Computed values

r²SCAN+rVV10 run on RhRuTe6 (space group P-1) finished: reflectance (λ = 450 nm) = 56 %, reflectance (λ = 550 nm) = 54 %, reflectance (λ = 633 nm) = 52 %, reflectance (λ = 650 nm) = 53 %
r²SCAN+rVV10 run on La4Y3MgTe8 (space group R-3m, #166) finished: reflectance (λ = 450 nm) = 16 %, reflectance (λ = 550 nm) = 17 %, reflectance (λ = 633 nm) = 27 %, reflectance (λ = 650 nm) = 28 %
DFT-r2SCAN run on Ta3AsS3 (space group P63/m) finished: reflectance (λ = 450 nm) = 41 %, reflectance (λ = 550 nm) = 41 %, reflectance (λ = 633 nm) = 39 %, reflectance (λ = 650 nm) = 39 %
DFT-r2SCAN run on Sc2CoAl3 (space group P6_3/mmc, #194) finished: reflectance (λ = 450 nm) = 52 %, reflectance (λ = 550 nm) = 57 %, reflectance (λ = 633 nm) = 59 %, reflectance (λ = 650 nm) = 58 %
DFT-r2SCAN run on Pa2GeAs3 (space group P-4m2, #115) finished: reflectance (λ = 450 nm) = 54 %, reflectance (λ = 550 nm) = 52 %, reflectance (λ = 633 nm) = 53 %, reflectance (λ = 650 nm) = 53 %
DFT-r2SCAN run on Cu2AuSiSe4 (space group I-42m, #121) finished: reflectance (λ = 450 nm) = 25 %, reflectance (λ = 550 nm) = 27 %, reflectance (λ = 633 nm) = 19 %, reflectance (λ = 650 nm) = 18 %
DFT-r2SCAN run on Ba2PdGe6 (space group P-3m1, #164) finished: reflectance (λ = 450 nm) = 47 %, reflectance (λ = 550 nm) = 50 %, reflectance (λ = 633 nm) = 51 %, reflectance (λ = 650 nm) = 52 %
DFT-r2SCAN run on Ca3Pt8In (space group R3m, #160) finished: reflectance (λ = 450 nm) = 54 %, reflectance (λ = 550 nm) = 56 %, reflectance (λ = 633 nm) = 57 %, reflectance (λ = 650 nm) = 57 %
DFT-r2SCAN run on Sc2Pd5Pt (space group Pbam, #55) finished: reflectance (λ = 450 nm) = 69 %, reflectance (λ = 550 nm) = 60 %, reflectance (λ = 633 nm) = 54 %, reflectance (λ = 650 nm) = 52 %
DFT-r2SCAN run on LaRuSn (space group C2/m, #12) finished: reflectance (λ = 450 nm) = 43 %, reflectance (λ = 550 nm) = 49 %, reflectance (λ = 633 nm) = 51 %, reflectance (λ = 650 nm) = 51 %
DFT-r2SCAN run on Ti2Ru5B4 (space group Pbam, #55) finished: reflectance (λ = 450 nm) = 54 %, reflectance (λ = 550 nm) = 52 %, reflectance (λ = 633 nm) = 51 %, reflectance (λ = 650 nm) = 52 %
DFT-r2SCAN run on CeSi2 (space group I41/amd) finished: reflectance (λ = 450 nm) = 54 %, reflectance (λ = 550 nm) = 52 %, reflectance (λ = 633 nm) = 55 %, reflectance (λ = 650 nm) = 55 %
DFT-r2SCAN run on Ta3RuRh2 (space group Imma, #74) finished: reflectance (λ = 450 nm) = 56 %, reflectance (λ = 550 nm) = 56 %, reflectance (λ = 633 nm) = 50 %, reflectance (λ = 650 nm) = 50 %
r²SCAN+rVV10 run on Sc3AsTe3 (space group P6_3/m, #176) finished: reflectance (λ = 450 nm) = 37 %, reflectance (λ = 550 nm) = 38 %, reflectance (λ = 633 nm) = 35 %, reflectance (λ = 650 nm) = 35 %
DFT-r2SCAN run on ScCu2Ga (space group P6_3/mmc, #194) finished: reflectance (λ = 450 nm) = 45 %, reflectance (λ = 550 nm) = 46 %, reflectance (λ = 633 nm) = 39 %, reflectance (λ = 650 nm) = 37 %
DFT-r2SCAN run on CaLa2Y2 (space group R-3m) finished: reflectance (λ = 450 nm) = 61 %, reflectance (λ = 550 nm) = 59 %, reflectance (λ = 633 nm) = 59 %, reflectance (λ = 650 nm) = 59 %
DFT-r2SCAN run on Sr2PdCu4Sb3 (space group P-4m2) finished: reflectance (λ = 450 nm) = 42 %, reflectance (λ = 550 nm) = 46 %, reflectance (λ = 633 nm) = 45 %, reflectance (λ = 650 nm) = 43 %
DFT-r2SCAN run on Ni3AsSe (space group Pmc21) finished: reflectance (λ = 450 nm) = 47 %, reflectance (λ = 550 nm) = 57 %, reflectance (λ = 633 nm) = 57 %, reflectance (λ = 650 nm) = 58 %
DFT-r2SCAN run on NbV4W (space group F-43m, #216) finished: reflectance (λ = 450 nm) = 58 %, reflectance (λ = 550 nm) = 63 %, reflectance (λ = 633 nm) = 63 %, reflectance (λ = 650 nm) = 63 %
DFT-r2SCAN run on Hf2MnRu (space group P4/mmm, #123) finished: reflectance (λ = 450 nm) = 47 %, reflectance (λ = 550 nm) = 46 %, reflectance (λ = 633 nm) = 48 %, reflectance (λ = 650 nm) = 48 %
DFT-r2SCAN run on Hf2N (space group I41/amd) finished: reflectance (λ = 450 nm) = 52 %, reflectance (λ = 550 nm) = 49 %, reflectance (λ = 633 nm) = 55 %, reflectance (λ = 650 nm) = 56 %
DFT-r2SCAN run on Sr2MgPd4Ga3 (space group P-4m2, #115) finished: reflectance (λ = 450 nm) = 53 %, reflectance (λ = 550 nm) = 67 %, reflectance (λ = 633 nm) = 71 %, reflectance (λ = 650 nm) = 72 %
DFT-r2SCAN run on HfNbRh6 (space group P4/mmm, #123) finished: reflectance (λ = 450 nm) = 57 %, reflectance (λ = 550 nm) = 63 %, reflectance (λ = 633 nm) = 60 %, reflectance (λ = 650 nm) = 59 %
r²SCAN+rVV10 run on La3ScSe4 (space group Cmmm, #65) finished: reflectance (λ = 450 nm) = 13 %, reflectance (λ = 550 nm) = 20 %, reflectance (λ = 633 nm) = 42 %, reflectance (λ = 650 nm) = 49 %
DFT-r2SCAN run on Mg7Al13 (space group P-3m1, #164) finished: reflectance (λ = 450 nm) = 85 %, reflectance (λ = 550 nm) = 85 %, reflectance (λ = 633 nm) = 85 %, reflectance (λ = 650 nm) = 85 %
DFT-r2SCAN run on ordered Ba0.5Ca0.5AgAu (space group P-3m1, #164) finished: reflectance (λ = 450 nm) = 59 %, reflectance (λ = 550 nm) = 61 %, reflectance (λ = 633 nm) = 59 %, reflectance (λ = 650 nm) = 59 %
DFT-r2SCAN run on Sc3Pt4Ga4 (space group Immm, #71) finished: reflectance (λ = 450 nm) = 52 %, reflectance (λ = 550 nm) = 54 %, reflectance (λ = 633 nm) = 52 %, reflectance (λ = 650 nm) = 53 %
DFT-r2SCAN run on Mg3Zr4 (space group P6_3/m, #176) finished: reflectance (λ = 450 nm) = 61 %, reflectance (λ = 550 nm) = 57 %, reflectance (λ = 633 nm) = 55 %, reflectance (λ = 650 nm) = 56 %
DFT-r2SCAN run on LaTa2Ru2 (space group I4/mmm, #139) finished: reflectance (λ = 450 nm) = 50 %, reflectance (λ = 550 nm) = 52 %, reflectance (λ = 633 nm) = 52 %, reflectance (λ = 650 nm) = 52 %
DFT-r2SCAN run on BaIrIn (space group C2/m) finished: reflectance (λ = 450 nm) = 42 %, reflectance (λ = 550 nm) = 41 %, reflectance (λ = 633 nm) = 45 %, reflectance (λ = 650 nm) = 46 %
DFT-r2SCAN run on Ti9NbAl2 (space group P4/mmm, #123) finished: reflectance (λ = 450 nm) = 56 %, reflectance (λ = 550 nm) = 56 %, reflectance (λ = 633 nm) = 57 %, reflectance (λ = 650 nm) = 58 %
DFT-r2SCAN run on Ca3Au2Sn2 (space group C2/m) finished: reflectance (λ = 450 nm) = 52 %, reflectance (λ = 550 nm) = 51 %, reflectance (λ = 633 nm) = 47 %, reflectance (λ = 650 nm) = 47 %